{"compound": "rhombohedral CaPd₂Sn", "space_group": "#166", "method": "BEEF-vdW", "lowest optical phonon frequency at Γ (imaginary shown as negative) [1/cm]": 69.75}
{"compound": "CsNaV2Cl8", "space_group": "R-3", "method": "r2SCAN+U+rVV10", "electron band mass [mₑ]": 12.00}
{"compound": "defect chalcopyrite HgGa2Se4", "space_group": "I-4", "method": "r2SCAN", "refractive index n⊥ for polarisation normal to c": 2.777, "refractive index for light polarized along the c axis": 2.716}
{"compound": "orthorhombic InAl₃PAs₃", "space_group": "#25", "system": "-2.4% uniaxial deformation along [001], cell otherwise fixed", "method": "DD-RSH-CAM", "calculated minimum direct energy gap [eV]": 1.981}